Simulation summary

| formula | space group | theory | binding energy of the lowest Q = 0 exciton [eV] | lowest bright exciton energy [eV] | real part of the complex refractive index at 589 nm with excitonic effects | observed |
|---|---|---|---|---|---|---|
| krypton (Kr) | Im-3m | G0W0+BSE | 2.137 | 9.368 | 1.366 | Kr (solid, Fm-3m): exciton binding energy = 1.5 eV (single crystal, n=1 Frenkel exciton), refractive index = 1.346 (at 546.1 nm, solid at the triple point) |